formula; space group; case; theory; remark; result
monoclinic C9H14N2O2; P21, no. 4; -; r2SCAN+rVV10; -; "conduction-band effective mass along b 2.8 m_0; effective mass of electrons at an angle of 7° to the crystallographic a axis 3.2 m_0; me* at 7° from the ab-plane normal 11 m_0"
monoclinic barium carbide; C2/c, no. 15; electrons; r2SCAN + spin-orbit coupling; -; "thermopower at 900 K for a doping level of 1e+18 cm⁻³ -579 uV/K; thermopower at 900 K for a doping level of 1e+19 cm⁻³ -382 uV/K; thermopower at 900 K for a doping level of 1e+20 cm⁻³ -194 uV/K"
tetragonal Ta2FePd9; P4/mmm, no. 123; -; r²SCAN; -; "shortest Ta–Pd distance 2.68 Å; NN Pd–Pd separation 2.75 Å; shortest Fe–Pd distance 2.77 Å"
monoclinic AgPO2F2; C2/c, no. 15; -; r²SCAN; "has imaginary modes; without LO-TO splitting"; maximum zone-center phonon frequency (no LO-TO splitting) 1269 1/cm
Mg2CoB6; Pbam; -; r²SCAN; -; "reflection dip wavelength λ_dip 420 nm; reflectivity at the dip 39 %"
Sr2AuN; R-3m; -; PBEsol+D3(BJ); -; enthalpy of formation -0.8 eV per atom
hexagonal VCrAlC; P63mc, no. 186; -; r²SCAN; -; "elastic stiffness constant C11 336 GPa; elastic stiffness constant C12 55.9 GPa; elastic stiffness constant C13 78.7 GPa; elastic stiffness constant C33 337 GPa; elastic stiffness constant C44 133 GPa"
hexagonal silver cobalt oxide; P63/mmc, no. 194; at 600 kelvin; r2SCAN+U; -; "median group velocity of heat-carrying phonons along the direction of lowest thermal conductivity 4.3 km s⁻¹; median relaxation time τ of the heat carriers in the most thermally resistive direction 19 ps"